DFT results

Calculations on Ge7Si (P-43m, No. 215) with r2SCAN yield an elastic shear modulus of 57 GPa and a Young's modulus of 137 GPa.